compound & symmetry & method & result \\
\hline
YBi2O4Br & P4/mmm & r2SCAN & volume of the unit cell (Z = 1) 139.5 Å³ \\
TaNbFe & Fmmm & SevenNet-l3i5 (machine-learned potential) & unit-cell volume 382.6 Å³; number of formula units Z 8 \\